hexagonal NbN(101̄0)/cubic ZnSe(110) junction
functional: r2SCAN+rVV10
shortest distance across: 2.09 Å
interface dipole: -0.193 eV

cubic Rh₂P(110)/orthorhombic BaTiO₃(010) junction
functional: r2SCAN+rVV10
shortest distance across: 2.04 Å
interface dipole: 0.87 eV

Im-3m Mo(111) on Pmn21 Cu2HgSiSe4(010)
functional: r2SCAN+rVV10
shortest distance across: 2.42 Å
interface dipole: -0.84 eV

TaN(101̄1) [P6̄2m]/cubic Dy₂O₃(110) junction
functional: r2SCAN+rVV10
shortest distance across: 1.94 Å
interface dipole: 2.15 eV

Fd-3m C(111) on P63/mmc Na3P(0001)
functional: r2SCAN+rVV10
shortest distance across: 1.90 Å

tetragonal NbP(001)/orthorhombic CuTe(001) junction
functional: r2SCAN+rVV10
shortest distance across: 2.79 Å

hexagonal Mg(0001)/rhombohedral NaInS₂(101̄4) junction
functional: r2SCAN+rVV10
shortest distance across: 2.39 Å
interface dipole: 0.308 eV

cubic NdCd(110)/rhombohedral MnTiO₃(011̄2) junction
functional: r2SCAN+rVV10
shortest distance across: 2.33 Å
interface dipole: 0.0894 eV

tetragonal NbP(001)/tetragonal CrO₂(100) junction
functional: r2SCAN+rVV10
shortest distance across: 1.90 Å

rhombohedral LiPb(101̄1)/tetragonal CaO₂(001) junction
functional: r2SCAN+rVV10
shortest distance across: 1.86 Å
interface dipole: 0.39 eV

hexagonal Ti(0001)/rhombohedral YOF(0001) junction
functional: r2SCAN+rVV10
shortest distance across: 2.10 Å
interface dipole: 2.20 eV

cubic Nb(110)/cubic Ge(110) junction
functional: r2SCAN+rVV10
shortest distance across: 2.65 Å
interface dipole: 0.0735 eV

cubic MgAg(111)/rhombohedral KSmS₂(0001) junction
functional: r2SCAN+rVV10
shortest distance across: 3.34 Å
interface dipole: 1.68 eV

orthorhombic LaRh(010)/cubic LaAlO₃(110) junction
functional: r2SCAN+rVV10
shortest distance across: 2.38 Å
interface dipole: -0.556 eV

tetragonal Sn(101)/tetragonal Cu₂CdGeSe₄(103) junction
functional: r2SCAN+rVV10
shortest distance across: 2.64 Å
interface dipole: -0.85 eV

I4/mmm NbGa3(101) on R3m Sb2TeSe2(0001)
functional: r2SCAN+rVV10
shortest distance across: 2.54 Å

cubic NdS(100)/hexagonal CuI(101̄0) junction
functional: r2SCAN+rVV10
shortest distance across: 2.18 Å
interface dipole: -1.29 eV

tetragonal NbPd₃(101)/cubic BP(110) junction
functional: r2SCAN+rVV10
shortest distance across: 2.20 Å
interface dipole: -0.84 eV

hexagonal MgB₂(101̄0)/tetragonal Zr₃GeO₈(101) junction
functional: r2SCAN+rVV10
shortest distance across: 1.42 Å
interface dipole: 1.73 eV

tetragonal MnGa(110)/tetragonal LaOF(101) junction
functional: r2SCAN+rVV10
shortest distance across: 1.92 Å
interface dipole: 1.20 eV

cubic Nb(110)/cubic AlP(110) junction
functional: r2SCAN+rVV10
shortest distance across: 2.43 Å
interface dipole: 0.190 eV

trigonal Sb₂Te(0001)/orthorhombic Pd₃Te₂(021) junction
functional: r2SCAN+rVV10
shortest distance across: 2.60 Å

rhombohedral PdCoO₂(0001)/tetragonal ScPO₄(110) junction
functional: r2SCAN+rVV10
shortest distance across: 2.04 Å
interface dipole: -0.82 eV

hexagonal MnAs(101̄0)/monoclinic SrNb₂O₆(010) junction
functional: r2SCAN+rVV10
shortest distance across: 1.90 Å
interface dipole: 0.84 eV